Crystal & Space group & Case & Functional & Formation enthalpy [eV] \\
\hline
Sr2Cu3O5 & Cmmm & neutral O vacancy, site 4j at 0 0.2 0.5, O-rich & r2SCAN & 2.59 \\